HSE06 run on diamond cubic Si (space group Fd-3m), Zn on Si's site next to interstitial H finished: complex binding energy for (Zn_Si-Hᵢ)× formed from Zn_Si′ + Hᵢ• (positive = bound) = 1.42 eV, complex binding energy for (Zn_Si-Hᵢ)′ formed from Zn_Si′′ + Hᵢ• (positive = bound) = 1.79 eV
r2SCAN run on Ba₂AlNbO₆ (barium aluminum niobate) (space group No. 166) finished: splitting of the top two valence bands = 0.15 eV